First-principles data

InRh2Sn (space group I4/mmm) by r²SCAN → small-sphere absorption in water over the 400–700 nm range 18 μm²/μm³, small-sphere absorption in water over the 700–1350 nm range 7.3 μm²/μm³
Au5GaPd6 (space group Immm) by r²SCAN → small-sphere absorption in water over the 400–700 nm range 20 μm²/μm³, small-sphere absorption in water over the 700–1350 nm range 4.5 μm²/μm³
Ag3Mg4Sn (space group R-3m) by r²SCAN → small-sphere absorption in water over the 400–700 nm range 9.7 μm²/μm³, small-sphere absorption in water over the 700–1350 nm range 3.2 μm²/μm³
CSeZr2 (space group R-3m) by r²SCAN → small-sphere absorption in water over the 400–700 nm range 17 μm²/μm³, small-sphere absorption in water over the 700–1350 nm range 6.0 μm²/μm³